DFT results

Compound & Symmetry & Method & Result \\
\hline
orthorhombic Pd$_{5}$KAs$_{3}$ & #63 & r2SCAN meta-GGA & unit cell volume (36 atoms) 674.6 Å³; volume per atom 18.74 Å³ \\
cubic SrBaFr$_{2}$F$_{6}$ & #225 & r2SCAN meta-GGA & unit cell volume 956.5 Å³; number of formula units Z 4 \\
tetragonal InAgAu$_{2}$ & #123 & DFT (PBEsol) & unit cell volume 71.56 Å³; number of atoms in the cell 4; volume per atom 17.89 Å³ \\
Ba3HfTi2O9 & P4mm & MACE-MPA-0 (machine-learned potential) & unit cell volume 206.5 Å³; number of formula units Z 1 \\